Calculated properties

Crystal  Symmetry  Case  Method  Remark  Conduction-band effective mass [m0]  measured
zinc-blende AlAs  F-43m  -1% biaxial strain in the (111) plane  MS2  -  0.32  unstrained AlAs (F-43m): electron mass 0.35 m_e (density-of-states, approximate)
CdCl2  P-4m2  sheet, 3 layers  PBE+D3(BJ)  -  0.42  -
cubic gallium(III) phosphide  -  -0.8% (001) biaxial strain  DFT (PBEsol)  -  0.30  unstrained GaP (zincblende, F-43m): electron mass 0.35 m_e (X minimum)
rhombohedral YAl2BO6  R32  -  DFT (PBEsol)  -  0.46  -
rhombohedral InAl3As4  R3m  -  DFT-LDA  doubtful  0.08  -
chalcopyrite silver aluminium selenide  -  -  r2SCAN+rVV10  -  0.17  -
monoclinic manganese phosphorus trisulfide (MnPS3)  C2/m  -  r2SCAN+rVV10  -  1.18  -
cubic BAs  F-43m  at 3 GPa  GFN1-xTB (tight binding)  -  0.35  -
trigonal MgZn2S2Te  P3m1  -  r2SCAN meta-GGA  -  0.20  -
monoclinic scandium oxyiodide (ScOI)  C2/m  -  r2SCAN+D4  -  1.92  -
cubic cadmium sulphide  F-43m  -1.2% (001) biaxial strain  GLLB-SC  -  0.17  unstrained CdS (P63mc): electron mass 0.2 m_e (0 K)
BaCuSbSe3  Cmcm  -  r2SCAN meta-GGA  -  0.30  -
monoclinic Ge3Sn3N8  C2  -  DFT (PBEsol)  -  0.12  -
orthorhombic yttrium orthoaluminate (YAlO3)  Pnma  uniaxially strained by +2% along [001]  DFT (PBEsol)  doubtful  1.39  -
tetragonal MnSb2O4  P42/mbc  -  r2SCAN meta-GGA  -  1.71  -
tetragonal boron thiophosphate (BPS4)  I-4  -  DFT (PBEsol)  -  2.06  -
Nowotny–Juza LiMgAs  -  at 5 GPa  DFT-LDA  -  0.32  -
MgCd2Se3  I-4m2  -  r2SCAN meta-GGA  -  0.14  -
zinc-blende aluminium phosphide  F-43m  at 6 GPa  PBEsol+D3  -  0.30  -
half-Heusler ScNiSb  -  -  AM05  -  0.85  -
cristobalite-like germanium diselenide  I-42d  -  DFT (PBE)  -  0.77  -
rhombohedral Sb2SeTe2  R3m  -  DFT-LDA  -  0.10  -
M'-YTaO4  P2/c  at 5 GPa  DFT (PBE)  doubtful  1.75  -
cubic beryllium molybdate (BeMoO4)  F-43m  -  r2SCAN meta-GGA  -  3.82  -